AlHf2Mn2 in P4/mbm was studied in DFT-r2SCAN, where its magnetization equals 0.70 T and its P(E_F) equals 12 %.